DFT-r2SCAN predicts that TiTaN3 (space group C2/m) has a unit-cell volume (40 atoms) of 491.2 Å³.
DFT-r2SCAN predicts that Ru₂CaB₂C (space group I4/mmm) has a unit-cell volume (12 atoms) of 151.1 Å³ and a volume per atom of 12.59 Å³.
rigid-ion Morse (force field) predicts that ZnMg₃SiGeO₈ (space group P3m1) has a unit-cell volume (14 atoms) of 154.2 Å³.
MACE-MPA-0 (machine-learned potential) gives PdRuP (space group P4/nmm) a unit-cell volume of 86.86 Å³ and a number of formula units Z of 2.
DFT-r2SCAN gives Mg4SnGeO8 (space group P3m1) a unit-cell volume of 161.3 Å³ and a number of formula units Z of 1.
r2SCAN+rVV10 gives MgBiCsSe₃ (space group Cmcm) a unit-cell volume of 766.6 Å³ and a number of formula units Z of 4.
DFT-r2SCAN predicts that Ga2AlBP4 (space group Amm2) has a unit-cell volume of 289.4 Å³ and a number of formula units Z of 2.
DFT-r2SCAN gives BeMgSi₂As₂P₂ (space group C2) a unit-cell volume of 318.2 Å³, a number of formula units Z of 2 and a volume per atom of 19.89 Å³.
DFT-r2SCAN predicts that Co₃Lu (space group R3̄m) has a unit-cell volume (hexagonal axes) of 506.2 Å³ and a number of atoms in the cell of 36.
DFT-PBE predicts that GeSnO₃ (space group Amm2) has a unit-cell volume of 139.0 Å³ and a number of atoms in the cell of 10.
DFT-PBEsol gives CoAl2Si2 (space group C2/m) a unit-cell volume of 280.5 Å³ and a number of atoms in the cell of 20.
DFT-PBEsol gives PtNb₂ (space group I4/mcm) a unit-cell volume (12 atoms) of 208.1 Å³.
DFT-HSE06 gives RuW₂Ta (space group C2/m) a unit-cell volume of 125.4 Å³ and a number of formula units Z of 2.
r2SCAN+rVV10 gives K₃SbSe₄ (space group R3c) a unit-cell volume (hexagonal axes) of 1508 Å³ and a number of atoms in the cell of 48.
DFT-HSE06 predicts that In₂Zr₃Lu (space group P3̄m1) has a unit-cell volume (Z = 1) of 139.5 Å³.
DFT-r2SCAN predicts that YbNaRb₂F₆ (space group R3̄) has a unit-cell volume (hexagonal axes, 30 atoms) of 506.1 Å³.
DFT-r2SCAN predicts that SmNaRb₂Cl₆ (space group Fm3̄m) has a unit-cell volume (Z = 4) of 1233 Å³.
r2SCAN+rVV10 gives AlGeTe₃ (space group C2/m) a unit-cell volume of 597.8 Å³, a number of formula units Z of 4 and a volume per atom of 29.89 Å³.
r2SCAN+rVV10 gives kagome-staircase V₂Ni₃O₈ a unit-cell volume (Z = 4) of 541.6 Å³ and a volume per atom of 10.42 Å³.
DFT-r2SCAN gives Zr₂HfMg (space group R3m) a unit-cell volume (hexagonal axes) of 277.1 Å³ and a number of atoms in the cell of 12.
DFT-r2SCAN gives CdIr₄ (space group R3̄m) a unit-cell volume (hexagonal axes, Z = 3) of 226.5 Å³.
optB88-vdW predicts that InAg₂Au (space group I4̄m2) has a unit-cell volume of 150.8 Å³, a number of atoms in the cell of 8 and a volume per atom of 18.85 Å³.
DFT-r2SCAN gives Ga₂SSe₂ (space group I4₁md) a unit-cell volume (20 atoms) of 553.0 Å³.
DFT-r2SCAN gives Ta₂Hg₂O₇ (space group C2/c) a unit-cell volume (Z = 4) of 574.2 Å³.
DFT-r2SCAN gives Hf7Ge3O20 (space group Pban) a unit-cell volume (60 atoms) of 643.2 Å³ and a volume per atom of 10.72 Å³.
r2SCAN+rVV10 predicts that Cr₉Te₁₆ (space group P3̄m1) has a unit-cell volume of 640.5 Å³, a number of formula units Z of 1 and a volume per atom of 25.62 Å³.
DFT-r2SCAN predicts that SrSi₄O₉ (space group Ima2) has a unit-cell volume of 794.1 Å³ and a number of atoms in the cell of 56.
DFT-r2SCAN gives LaRh2Al3 (space group P6/mmm) a unit-cell volume (Z = 1) of 108.3 Å³ and a volume per atom of 18.05 Å³.
DFT (LDA) predicts that Pb2BiNbO6 (space group C2/m) has a unit-cell volume of 286.5 Å³, a number of atoms in the cell of 20 and a volume per atom of 14.33 Å³.
r2SCAN+U predicts that KLaCo2O5 (space group P4/mmm) has a unit-cell volume (Z = 1) of 117.1 Å³ and a volume per atom of 13.01 Å³.
DFT-r2SCAN gives AlCaSiN₃ (space group Cm) a unit-cell volume (Z = 4) of 279.8 Å³ and a volume per atom of 11.66 Å³.
r2SCAN0 predicts that Sr₂Si₅N₈ (space group Pmn2₁) has a unit-cell volume (Z = 2) of 358.8 Å³ and a volume per atom of 11.96 Å³.